Computed values

Calculations on Co3O4 (space group Fd-3m) (at 600 K) with r2SCAN+U yield a third- to second-order force ratio F_3/F_2 in percent at classical thermal displacements of 19, a percent of heat-carrying phonon scattering due to four-phonon processes of 7 and a percentage of lattice thermal conductivity from wave-like tunnelling of 3. With r2SCAN, we obtain for Ba2Hf3O8 (space group C2/m) (at 600 K) a third- to second-order force ratio F_3/F_2 in percent at classical thermal displacements of 21, a percent of heat-carrying phonon scattering due to four-phonon processes of 8 and a percentage of lattice thermal conductivity from wave-like tunnelling of 15. With r2SCAN, we obtain for cementite-type Pd3Si (at 300 K) a third- to second-order force ratio F_3/F_2 in percent at classical thermal displacements of 20, a percent of heat-carrying phonon scattering due to four-phonon processes of 9 and a percentage of lattice thermal conductivity from wave-like tunnelling of 10. With r2SCAN, we obtain for Ti8C5 (space group R-3m) (at 300 K) a third- to second-order force ratio F_3/F_2 in percent at classical thermal displacements of 12, a percent of heat-carrying phonon scattering due to four-phonon processes of 1 and a percentage of lattice thermal conductivity from wave-like tunnelling of 0.00. With r2SCAN+rVV10, we obtain for Sr3Te2Se (space group P-3m1) (at 600 K) a third- to second-order force ratio F_3/F_2 in percent at classical thermal displacements of 28, a percent of heat-carrying phonon scattering due to four-phonon processes of 21 and a percentage of lattice thermal conductivity from wave-like tunnelling of 6. With r2SCAN+rVV10, we obtain for RbSmS2 (space group R-3m) (at 300 K) a third- to second-order force ratio F_3/F_2 in percent at classical thermal displacements of 21, a percent of heat-carrying phonon scattering due to four-phonon processes of 10 and a percentage of lattice thermal conductivity from wave-like tunnelling of 2. Calculations on ScInO3 (space group P63/mmc) (at 300 K) with r2SCAN yield a third- to second-order force ratio F_3/F_2 in percent at classical thermal displacements of 16, a percent of heat-carrying phonon scattering due to four-phonon processes of 4 and a percentage of lattice thermal conductivity from wave-like tunnelling of 3. Calculations on Cu2MgSnTe4 (space group I-42m) (at 300 K) with r2SCAN+rVV10 yield a third- to second-order force ratio F_3/F_2 in percent at classical thermal displacements of 22, a percent of heat-carrying phonon scattering due to four-phonon processes of 19 and a percentage of lattice thermal conductivity from wave-like tunnelling of 1. With r2SCAN, we obtain for cubic spinel zinc germanate (space group Fd-3m) (at 300 K) a third- to second-order force ratio F_3/F_2 in percent at classical thermal displacements of 16, a percent of heat-carrying phonon scattering due to four-phonon processes of 8 and a percentage of lattice thermal conductivity from wave-like tunnelling of 5.